At the AMSET without the carriers' screening of phonons (r2SCAN's bands fitted to HSE06's, with spin-orbit coupling) level, rhombohedral Sb2SeS2 (space group R-3m, rhombohedral) shows an AMSET electron drift mobility at T = 300 K of 169 cm²/Vs, an AMSET power factor at 300 K and optimal electron doping of 4.1 μW/(cm K²), a S (AMSET, n_e = 10¹⁹ cm⁻³, T = 300 K) of -143 uV/K, a maximum n-type thermoelectric figure of merit at 300 K for an assumed κ_L of 0.11, an electron mobility μ_e at 300 K along the second-highest-mobility axis (AMSET) of 240 cm²/Vs and an inverse electron lifetime due to polar phonons in the impurity-free crystal at 300 K of 45.5 per ps.